Q: What does r2SCAN+U give for V4O5(PO4)2 in P1, No. 1?
A: The volume is 10.6 Å³/atom.

Q: What does SevenNet-0 (machine-learned potential) give for RbLiPtF6 in P312, No. 149?
A: The volume is 17.1 Å³/atom.

Q: What does r2SCAN meta-GGA give for Ba3Sc2O5Se in P4/mmm, No. 123?
A: The volume is 18.2 Å³/atom.

Q: What does r2SCAN meta-GGA give for NbRh4Si2 in P42/mnm?
A: The volume is 14.5 Å³/atom.